Computed values

We ran r2SCAN meta-GGA on GeNbO$_{4}$ (I4$_{1}$md) and found that its ΔH$_{f}$ is -2.26 eV atom⁻¹.
We ran r2SCAN meta-GGA on Np$_{3}$SrRb$_{4}$O$_{12}$ (Im-3m) and found that its ΔH$_{f}$ is -2.89 eV atom⁻¹.
We ran r2SCAN meta-GGA on OsCoRe$_{3}$ (P2$_{1}$/m) and found that its ΔH$_{f}$ is -0.02 eV atom⁻¹.
We ran r2SCAN meta-GGA on Nb$_{2}$Sr$_{6}$O$_{11}$ (P1) and found that its ΔH$_{f}$ is -3.15 eV atom⁻¹.